Computed values

Formula	Symmetry	Theory	Result
CaMg2Ge2	I4/mmm	r²SCAN	elastic constant (C11) 109 GPa; elastic constant (C12) 15.3 GPa; elastic constant (C13) 29.4 GPa; elastic constant (C33) 118 GPa; elastic constant (C44) 22.7 GPa; elastic constant (C66) 23.5 GPa
Sr2TeSe	R3m	r2SCAN+rVV10	energy of formation -2.12 eV per atom
MgPdGa2	Cmcm	r²SCAN	states at the Fermi level 0.28 per eV per atom
CsSi(P2O7)F	P21	r²SCAN	refractive indices for light polarised (along b) 1.525; refractive indices for light polarised (at θ = 14° from z and φ = 180° from x) 1.532; refractive indices for light polarised (at θ = 76° from z and φ = 0° from x) 1.542
Sc3Co4Zn	R-3m	r²SCAN	energy of formation -0.17 eV per atom
NaP4N7	C2/c	r²SCAN	electrons per atom (filled shells, P 3p) 1.5; band centre from the valence band top (filled shells, P 3p) -7.14 eV; electrons per atom (filled shells, N 2p) 4.4; band centre from the valence band top (filled shells, N 2p) -3.75 eV
RbCoBr4	I41/amd	HSE	computed least direct gap 2.26 eV
Sr4LaIn5	P4/mmm	r²SCAN	states at the Fermi level per eV per atom of its element (Sr 4d) 0.34; states at the Fermi level per eV per atom of its element (La 5d) 0.57; states at the Fermi level per eV per atom of its element (La 4f) 0.079; states at the Fermi level per eV per atom of its element (In 5s) 0.040; states at the Fermi level per eV per atom of its element (In 5p) 0.48